Simulation summary

Task: estimate the r2SCAN result for LaAuGa (#187).
Answer: plasma frequency 2.95 eV, rms Fermi velocity 4.00 ×10⁵ m/s, resistivity times mean free path 26.7 ×10⁻¹⁶ Ω m², lowest plasma frequency 2.87 eV, highest plasma frequency 2.99 eV and resistivity times mean free path along best axis 22.2 ×10⁻¹⁶ Ω m²

Task: estimate the r2SCAN result for BaSrMg2In2 (P-3m1).
Answer: unscreened plasma energy of free electrons 2.85 eV, least unscreened plasma energy over polarisations 2.59 eV, lowest plasmon 10.09 eV, plasmonic quality −ε1/ε2 at 633 nm 0.28, sunlight absorbed by an opaque piece 46 % and daylight through a 10 nm film 34 %

Q: What does r2SCAN+rVV10 give for ErCl3 (#12)?
A: The density is 3.92 g/cm³ and the energy above competing phases is 12 meV/atom.
In the lab, ErCl3 (C2/m) shows a density of 3.77 g/cm³ (monoclinic, 298 K, X-ray density).

Task: estimate the r2SCAN result for Cu6AlSi (#25).
Answer: bulk modulus 158 GPa